## B5N3PAs (Imm2), at 6 GPa
DFT-PBEsol results
remark: without LO-TO splitting
highest phonon wavenumber at q = 0 (without LO–TO splitting): 1038 cm⁻¹

## K2BaCdP2 (Pmc21)
r²SCAN+rVV10 results
ΔEf: -0.72 eV per atom